Simulation summary

With AFQMC on the volume (with the RPA's size correction), we obtain for Ca4P2O [I4/mmm] a bulk modulus by AFQMC of 65.4 GPa, a volume by AFQMC of 21.62 Å³ per atom and a correction by AFQMC to the volume of 0.0 %.